{"formula": "CdGaLiZn₂", "sg": "No. 119", "xc": "DFT-HSE06", "remark": "doubtful: it relaxed to a cell whose proportions differ from the given one's by over 8%", "formation energy [eV/atom]": 0.04}
{"formula": "CePu₂S₃", "sg": "No. 164", "xc": "DFT-r2SCAN", "formation energy [eV/atom]": -2.23}
{"formula": "AlCo₂Cu", "sg": "No. 225", "xc": "DFT-r2SCAN", "formation energy [eV/atom]": -0.05}
{"formula": "Ga₇Pd₁₂Sr₂", "sg": "No. 174", "xc": "DFT-r2SCAN", "formation energy [eV/atom]": -0.70}
{"formula": "aluminum", "sg": "No. 213", "xc": "DFT-r2SCAN", "formation energy [eV/atom]": 0.08}
{"formula": "Cl₆IrLiRb", "sg": "No. 162", "xc": "PET-OMat-S (machine-learned potential)", "formation energy [eV/atom]": -1.11}
{"formula": "CNNbTa", "sg": "No. 8", "xc": "SevenNet-l3i5 (machine-learned potential)", "formation energy [eV/atom]": -0.80}
{"formula": "CrMgRhS₄", "sg": "No. 74", "xc": "DFT-r2SCAN", "formation energy [eV/atom]": -1.06}
{"formula": "Cu2ReCl6", "sg": "R-3", "xc": "r2SCAN+rVV10", "formation energy [eV/atom]": -0.80}
{"formula": "Au₄RuSc₅", "sg": "No. 123", "xc": "DFT-r2SCAN", "formation energy [eV/atom]": -0.85}
{"formula": "ordered Sn₀.₅Ge₀.₂₅Si₀.₂₅As", "sg": "No. 121", "xc": "DFT-PBEsol", "remark": "doubtful: it relaxed to a cell whose proportions differ from the given one's by over 8%", "formation energy [eV/atom]": 0.15}
{"formula": "ClNiO₂Sb", "sg": "No. 11", "xc": "r2SCAN+U+rVV10", "formation energy [eV/atom]": -1.24}
{"formula": "Y3HfN4", "sg": "Cmmm", "xc": "r2SCAN+rVV10", "remark": "doubtful: it includes the strain energy of another functional's geometry", "formation energy [eV/atom]": -2.12}
{"formula": "Al₆Mg₅O₁₄", "sg": "No. 51", "xc": "DFT-r2SCAN", "formation energy [eV/atom]": -3.17}
{"formula": "Lu₅Si₃", "sg": "No. 193", "xc": "BLYP", "formation energy [eV/atom]": -0.59}
{"formula": "CuCr2SnO6", "sg": "R3", "xc": "DFT-r2SCAN", "formation energy [eV/atom]": -1.83}